{"compound": "VAu", "space_group": "P4/mmm", "method": "PBEsol+DMFT", "Sommerfeld coefficient [mJ/(mol K²)]": 11.350}
{"compound": "Zr3Fe5Co3Al", "space_group": "R3m", "method": "r2SCAN meta-GGA", "energy above the hull (EAH) [meV/atom]": 84, "cohesive energy of the solid [eV atom⁻¹]": 5.07, "density of states at the Fermi level [per eV per atom]": 0.68, "bare electronic specific heat coefficient γ [mJ/(mol K²)]": 19.3, "ρ [g/cm³]": 7.47}
{"compound": "La12ScSn3", "space_group": "P4/mmm", "method": "r2SCAN meta-GGA", "energy above the hull (EAH) [meV/atom]": 34, "cohesive energy of the solid [eV atom⁻¹]": 4.20, "density of states at the Fermi level [per eV per atom]": 1.21, "bare electronic specific heat coefficient γ [mJ/(mol K²)]": 45.6, "ρ [g/cm³]": 6.57, "energy of formation including the spin-orbit interaction [eV atom⁻¹]": -0.390}
{"compound": "LaCoIn2Te", "space_group": "P4/mmm", "method": "r2SCAN+rVV10", "energy above the hull (EAH) [meV/atom]": 148, "cohesive energy of the solid [eV atom⁻¹]": 4.05, "density of states at the Fermi level [per eV per atom]": 0.19, "bare electronic specific heat coefficient γ [mJ/(mol K²)]": 2.30, "ρ [g/cm³]": 7.32, "energy of formation including the spin-orbit interaction [eV atom⁻¹]": -0.647}
{"compound": "CaZn2Al5", "space_group": "Immm", "method": "r2SCAN meta-GGA", "energy above the hull (EAH) [meV/atom]": 55, "cohesive energy of the solid [eV atom⁻¹]": 3.03, "density of states at the Fermi level [per eV per atom]": 0.25, "bare electronic specific heat coefficient γ [mJ/(mol K²)]": 4.64, "ρ [g/cm³]": 3.47}
{"compound": "Mg8In", "space_group": "I4/mmm", "method": "r2SCAN meta-GGA", "energy above the hull (EAH) [meV/atom]": 10, "cohesive energy of the solid [eV atom⁻¹]": 1.83, "density of states at the Fermi level [per eV per atom]": 0.36, "bare electronic specific heat coefficient γ [mJ/(mol K²)]": 7.65, "ρ [g/cm³]": 2.54}
{"compound": "Nb3W4Mo", "space_group": "P4/mmm", "system": "-3% uniaxial strain along [110]", "method": "PBEsol+DMFT", "Sommerfeld coefficient [mJ/(mol K²)]": 9.384}
{"compound": "YbNi4Ga", "space_group": "Cmmm", "method": "r2SCAN meta-GGA", "cohesive energy of the solid [eV atom⁻¹]": 4.30, "density of states at the Fermi level [per eV per atom]": 1.18, "bare electronic specific heat coefficient γ [mJ/(mol K²)]": 16.68, "ρ [g/cm³]": 9.67, "energy of formation including the spin-orbit interaction [eV atom⁻¹]": -0.406}